DFT results

Calculations on Cs2Mo3O10 (space group No. 15) with DFT (r2SCAN) yield a net moment of 0.00 μB/atom.

Calculations on UAl3 (space group Pm-3m) with hybrid DFT (HSE06) yield a net moment of 0.00 μB/atom.

With DFT (PBEsol), we obtain for UGeTe(100) surface (space group No. 139) (film thickness 6.1 Å) a net moment of 0.69 μB/atom.

With DFT (r2SCAN), we obtain for CoNi6Sb (space group No. 123) (+0.5% equibiaxial strain in (110)) a net moment of 0.59 μB/atom.